Computed values

r2SCAN+D3(BJ) predicts that FrNa<sub>2</sub>AsTe<sub>4</sub> (I-42m, #121) has a directionally averaged hole effective mass (harmonic mean) of 1.109 m₀. AM05 gives CsCdCoH<sub>6</sub> (P312, #149) (3 GPa) (remark: doubtful) a directionally averaged hole effective mass (harmonic mean) of 7.621 m₀. rev-vdW-DF2 predicts that SeBr<sub>3</sub> (Cm, #8) (using the TeBr<sub>3</sub> cell parameters) (remark: doubtful) has a directionally averaged hole effective mass (harmonic mean) of 2.347 m₀. r2SCAN+D3(BJ) predicts that C₁₂H₈AgN₅O₃ (C2, monoclinic) (at p = 1 GPa) (remark: doubtful) has a directionally averaged hole effective mass (harmonic mean) of 3.975 m₀. r2SCAN predicts that NaLiV2Se3S (C2/m) (-1.5% biaxial strain in the (001) plane) has a directionally averaged hole effective mass (harmonic mean) of 1.151 m₀, an energy difference ΔE with respect to the unstrained lattice of 3.921 meV/atom and an average in-plane stress (tensile positive) of -2.493 GPa. PBEsol gives RaPbWO6 (P312) (remark: doubtful) a directionally averaged hole effective mass (harmonic mean) of 1.981 m₀. TM gives Ga2SSe2 (Cm) (remark: doubtful: the cell isn't fully relaxed) a directionally averaged hole effective mass (harmonic mean) of 0.797 m₀. r2SCAN+rVV10 predicts that PbH<sub>3</sub>Cl (Cmc2<sub>1</sub>, #36) has a directionally averaged hole effective mass (harmonic mean) of 1.704 m₀. optB88-vdW predicts that Lu<sub>3</sub>AlC<sub>2</sub>F<sub>4</sub> (Cm, #8) (remark: doubtful) has a directionally averaged hole effective mass (harmonic mean) of 0.999 m₀. PBEsol predicts that 9R-barium metasilicate (-1.5% equibiaxial strain in (0001)) has a directionally averaged hole effective mass (harmonic mean) of 2.024 m₀ and an average in-plane stress (tensile positive) of -5.852 GPa. MGGAC gives CsCuC<sub>2</sub> (P4/mmm, #123) (remark: doubtful) a directionally averaged hole effective mass (harmonic mean) of 1.057 m₀. r2SCAN+D4 gives Mg2CdZnS4 (P-4m2) (remark: doubtful) a directionally averaged hole effective mass (harmonic mean) of 0.591 m₀. PBEsol predicts that CdZnSnO<sub>4</sub> (Pmma, #51) (-1% strain applied along the [001] axis) (remark: doubtful) has a directionally averaged hole effective mass (harmonic mean) of 3.009 m₀. PBEsol+D3 predicts that BaSr<sub>2</sub>CaS<sub>4</sub> (Cmmm, #65) (-1% equibiaxial strain in (001)) has a directionally averaged hole effective mass (harmonic mean) of 0.482 m₀, an energy difference ΔE with respect to the unstrained lattice of 1.764 meV/atom and an average in-plane stress (tensile positive) of -1.104 GPa. PBEsol predicts that Li2ZnSiO4 (C2/m) has a directionally averaged hole effective mass (harmonic mean) of 1.270 m₀. PBEsol gives Ti<sub>2</sub>Pt<sub>2</sub>GeC (R3m, #160) a directionally averaged hole effective mass (harmonic mean) of 0.526 m₀. GLLB-SC predicts that InS (Pnnm) (+1.5% uniaxial strain along [001]) has a directionally averaged hole effective mass (harmonic mean) of 0.824 m₀. r2SCAN gives AgLi<sub>2</sub>IrH<sub>6</sub> (P-3m1, #164) a directionally averaged hole effective mass (harmonic mean) of 0.674 m₀. vdW-DF2 gives Na<sub>2</sub>HgSnCl<sub>6</sub> (R3, #146) a directionally averaged hole effective mass (harmonic mean) of 2.285 m₀. vdW-DF-cx predicts that Mg2CdZnSe4 (Cm) has a directionally averaged hole effective mass (harmonic mean) of 0.338 m₀. PBEsol predicts that LiCd<sub>2</sub>InTe<sub>3</sub>Se (Cm, #8) has a directionally averaged hole effective mass (harmonic mean) of 0.251 m₀, an isotropic shear modulus μ (Hill approximation) of 12.73 GPa, an isotropic Young's modulus in the Voigt–Reuss–Hill (VRH) scheme of 33.98 GPa, a highest zone-center phonon frequency of the computed cell of 344.7 1/cm, an energy of mixing ΔE<sub>mix</sub> (reference states: LiCd<sub>2</sub>InTe<sub>4</sub> and LiCd<sub>2</sub>InSe<sub>4</sub>, both in space group I-42m) of 4.738 meV/atom and a polycrystalline Poisson's ratio ν (Hill average) of 0.334. MN15-L gives tetrachlorosilane (I-43m, #217) (2 GPa) a directionally averaged hole effective mass (harmonic mean) of 1.592 m₀. HSE06+D3 gives GeClF3 (Cmc21) (at 3 GPa) (remark: doubtful) a directionally averaged hole effective mass (harmonic mean) of 3.480 m₀. PBEsol gives Ba<sub>2</sub>SrIn<sub>2</sub>As<sub>2</sub>P<sub>2</sub> (Cm, #8) (remark: doubtful: the gap is so narrow that the bands may be inverted) a directionally averaged hole effective mass (harmonic mean) of 0.537 m₀. r2SCAN gives MgCd<sub>2</sub>ZnO<sub>4</sub> (Cm, #8) a directionally averaged hole effective mass (harmonic mean) of 0.541 m₀. LDA predicts that CdZnGeSe4 (I-4) (-4.5% biaxial strain in the (001) plane) (remark: doubtful) has a directionally averaged hole effective mass (harmonic mean) of 0.499 m₀. r2SCAN gives CuGeF<sub>6</sub> (P-1, #2) (remark: doubtful) a directionally averaged hole effective mass (harmonic mean) of 7.586 m₀. PBEsol predicts that strontium indate (Ama2, #40) (-0.75% equibiaxial strain in (001)) has a directionally averaged hole effective mass (harmonic mean) of 1.126 m₀, an energy difference ΔE with respect to the unstrained lattice of 0.820 meV/atom and an average in-plane stress (tensile positive) of -0.863 GPa. MS1 gives antimony selenoiodide (P6<sub>3</sub>mc, #186) a directionally averaged hole effective mass (harmonic mean) of 1.039 m₀. r2SCAN gives Zn<sub>5</sub>HgTe<sub>6</sub> (P1, #1) (remark: doubtful) a directionally averaged hole effective mass (harmonic mean) of 0.328 m₀. MS1 predicts that NaLi<sub>2</sub>BiBr<sub>6</sub> (R-3, #148) has a directionally averaged hole effective mass (harmonic mean) of 2.766 m₀. r2SCAN gives BAl<sub>3</sub>P<sub>3</sub>Sb (Amm2, #38) a directionally averaged hole effective mass (harmonic mean) of 0.283 m₀.